According to r²SCAN, La3PbC (Pm-3m) has a real part of the dielectric constant at a wavelength of 633 nm of 6.3 and an ε_2 at 633 nm of 13.

At the r²SCAN level, Ti5Tc4Cu (P4/mmm) shows a real part of the dielectric constant at a wavelength of 633 nm of 10 and an ε_2 at 633 nm of 27.

According to r²SCAN, PtCuAl₃ (P2₁/m) has a real part of the dielectric constant at a wavelength of 633 nm of -5.4 and an ε_2 at 633 nm of 14.

At the r²SCAN level, Mg2Ir2AgZn5 (P4/mbm) shows a real part of the dielectric constant at a wavelength of 633 nm of -7.5 and an ε_2 at 633 nm of 18.

At the r²SCAN level, YMgIrPd (F-43m) shows a real part of the dielectric constant at a wavelength of 633 nm of -10 and an ε_2 at 633 nm of 11.

According to r²SCAN, SrMg7Ag5 (Imm2) has a real part of the dielectric constant at a wavelength of 633 nm of -18 and an ε_2 at 633 nm of 6.2.

At the r²SCAN level, MgIn₃Ga₂ (C2/m) shows a real part of the dielectric constant at a wavelength of 633 nm of -35 and an ε_2 at 633 nm of 28.

According to r²SCAN, CuAgAl (C2/m) has a real part of the dielectric constant at a wavelength of 633 nm of -6.7 and an ε_2 at 633 nm of 22.

At the r²SCAN level, Mg₂Pd₃Au₃ (Pmmm) shows a real part of the dielectric constant at a wavelength of 633 nm of -9.6 and an ε_2 at 633 nm of 20.

At the r²SCAN level, Ba₄AgP (P4/mmm) shows a real part of the dielectric constant at a wavelength of 633 nm of 4.0 and an ε_2 at 633 nm of 3.8.

According to r²SCAN, La₂CuAu (Pmc2₁) has a real part of the dielectric constant at a wavelength of 633 nm of -8.7 and an ε_2 at 633 nm of 13.

According to r²SCAN, TiVMo₃ (Cmcm) has a real part of the dielectric constant at a wavelength of 633 nm of -4.5 and an ε_2 at 633 nm of 31.